Calculated properties

[r²SCAN+rVV10] RbSbTe2 (#166): lowest optical vibration = 54 cm⁻¹, highest vibration at Γ, with the longitudinal shift = 165 cm⁻¹
[r²SCAN+rVV10] TaO2(ClO2) (P21): lowest optical vibration = 48 cm⁻¹, highest vibration at Γ, with the longitudinal shift = 960 cm⁻¹, total width of the hyperbolic ranges = 588 cm⁻¹, lowest polar vibration = 84 cm⁻¹
[r²SCAN+rVV10] PbICl (P4/nmm): lowest optical vibration = 13 cm⁻¹, highest vibration at Γ, with the longitudinal shift = 221 cm⁻¹
[r²SCAN+rVV10] sodium tantalate (#161): lowest optical vibration = 77 cm⁻¹, highest vibration at Γ, with the longitudinal shift = 959 cm⁻¹, frequency of Na with the other atoms held = 187 cm⁻¹
[r²SCAN+D4] BiSeBr (Pnma): lowest optical vibration = 22 cm⁻¹, highest vibration at Γ, with the longitudinal shift = 196 cm⁻¹, total width of the hyperbolic ranges = 131 cm⁻¹, lowest polar vibration = 39 cm⁻¹
[r²SCAN+rVV10] Ga3InO6 (#8): lowest optical vibration = 89 cm⁻¹, highest vibration at Γ, with the longitudinal shift = 783 cm⁻¹, total width of the hyperbolic ranges = 451 cm⁻¹
[r²SCAN+rVV10] Cl6Li3Tl (#12): lowest optical vibration = 84 cm⁻¹, highest vibration at Γ, with the longitudinal shift = 391 cm⁻¹, total width of the hyperbolic ranges = 242 cm⁻¹, lowest polar vibration = 87 cm⁻¹
[r²SCAN+rVV10] BaF6Pb2 (#139): lowest optical vibration = 50 cm⁻¹, top vibration frequency = 350 cm⁻¹
[r²SCAN+rVV10] TaNCl2 (Imm2): lowest optical vibration = 65 cm⁻¹, highest vibration at Γ, with the longitudinal shift = 930 cm⁻¹
[r²SCAN+rVV10] tantalum dioxybromide (#63): lowest optical vibration = 50 cm⁻¹, highest vibration at Γ, with the longitudinal shift = 882 cm⁻¹
[r²SCAN+rVV10] RbSb2Te4Tl (#166): lowest optical vibration = 18 cm⁻¹, highest vibration at Γ, with the longitudinal shift = 166 cm⁻¹
[r²SCAN+D4] schiavinatoite (BNbO4): lowest optical vibration = 147 cm⁻¹, highest vibration at Γ, with the longitudinal shift = 1149 cm⁻¹, total width of the hyperbolic ranges = 420 cm⁻¹, lowest polar vibration = 313 cm⁻¹
[r²SCAN+rVV10] BiBr6Cs2K (#14): lowest optical vibration = 22 cm⁻¹, top vibration frequency = 181 cm⁻¹
[r²SCAN+rVV10] NaY2AgSe4 (P2/m): lowest optical vibration = 32 cm⁻¹, highest vibration at Γ, with the longitudinal shift = 237 cm⁻¹, frequency of Ag in step with its own copies = 44 cm⁻¹
[r²SCAN+rVV10] Sn2O3 (Pmn21): lowest optical vibration = 67 cm⁻¹, highest vibration at Γ, with the longitudinal shift = 757 cm⁻¹, total width of the hyperbolic ranges = 398 cm⁻¹
[r²SCAN+rVV10] silver iodide (#194): lowest optical vibration = 22 cm⁻¹, highest vibration at Γ, with the longitudinal shift = 109 cm⁻¹, frequency of Ag in step with its own copies = 62 cm⁻¹
[r²SCAN+rVV10] 2H-molybdenum disulfide: lowest optical vibration = 31 cm⁻¹, highest vibration at Γ, with the longitudinal shift = 474 cm⁻¹